Calculated properties

LiSrBi (space group No. 62), (1 0 1) surface, outermost layer Bi, subsurface 2 Sr, from the bulk band edges
functional: DFT-HSE06
surface ionization potential (IP): 3.1 eV

Sc6Co5Ru (space group No. 71)
functional: DFT-r2SCAN
E_form: -0.3 eV/atom